Computed values

rhombohedral LiFeHfZrO6 (space group R3) by PBEsol → unit cell volume (hexagonal axes, 30 atoms) 339.1 Å³
orthorhombic SrNiPtZn2 intermetallic (space group Cmcm) by vdW-DF3-opt1 → unit cell volume (20 atoms) 362.8 Å³
4H-gold by PBEsol → unit cell volume (4 atoms) 67.97 Å³
rhombohedral Ti2Mo2C3N (space group R-3m) by HSE06 → unit cell volume (hexagonal axes) 236.8 Å³, number of formula units Z 3
tetragonal HfZrSi2O8 (space group I-4) by PBEsol → unit cell volume 232.6 Å³, number of formula units Z 2, volume per atom 9.690 Å³
rhombohedral Hf2CN (space group R-3m) by rev-vdW-DF2 → unit cell volume (hexagonal axes) 142.3 Å³, number of atoms in the cell 12
triclinic AgGeSiAsP2 (space group P1) by r2SCAN → unit cell volume (Z = 2) 251.8 Å³, volume per atom 20.98 Å³
trigonal tin germanide (SnGe11) (space group P3m1) by PBEsol → unit cell volume (12 atoms) 288.7 Å³
C15 TaV2 (space group Fd-3m) by WC → unit cell volume (Z = 8) 352.3 Å³
orthorhombic thorium nitride fluoride (space group Pmmn) by HSE06 → unit cell volume (12 atoms) 194.5 Å³, volume per atom 16.21 Å³
trigonal Li2CoO2F (space group P-3m1) by r2SCAN+U → unit cell volume 47.64 Å³, number of atoms in the cell 6
orthorhombic BeSiCO (space group I212121) by MACE-MPA-0 (machine-learned potential) → unit cell volume 149.4 Å³, number of atoms in the cell 16, volume per atom 9.339 Å³
tetragonal cesium cobalt palladium fluoride (Cs2CoPdF6) (space group P4/mmm) by r2SCAN+U → unit cell volume 159.1 Å³, number of atoms in the cell 10, volume per atom 15.91 Å³
ST12 carbon by GFN1-xTB (tight binding) → unit cell volume 65.10 Å³, number of atoms in the cell 12, volume per atom 5.425 Å³
orthorhombic Np3Ir3Ga8 intermetallic (space group Imm2) by r2SCAN → unit cell volume 503.7 Å³, number of atoms in the cell 28
orthorhombic gold(I) chloride (space group Cmme) by r2SCAN+D4 → unit cell volume (Z = 4) 200.3 Å³
monoclinic calcium hexafluorotitanate (space group C2/m) by HSE06 → unit cell volume 281.2 Å³, number of atoms in the cell 16
TlPb2YBr8 (space group P2/m) by r2SCAN+rVV10 → unit cell volume 432.5 Å³, number of atoms in the cell 12, volume per atom 36.04 Å³
orthorhombic BaAuSF (space group Cmme) by r2SCAN → unit cell volume (16 atoms) 356.6 Å³
tetragonal LaHfRh2 intermetallic (space group P4/mmm) by r2SCAN → unit cell volume 79.23 Å³, number of formula units Z 1, volume per atom 19.81 Å³
NbSiP (space group P4/nmm) by PBE → unit cell volume (6 atoms) 91.50 Å³
LiInS2 (space group Pna21) by r2SCAN+rVV10 → unit cell volume 360.5 Å³, number of formula units Z 4
monoclinic Cs4TeSeS4 (space group Cm) by HSE06 → unit cell volume 748.5 Å³, number of formula units Z 2
monoclinic Na3Y(BO3)2 (space group P21/c) by r2SCAN → unit cell volume (Z = 4) 580.3 Å³, volume per atom 12.09 Å³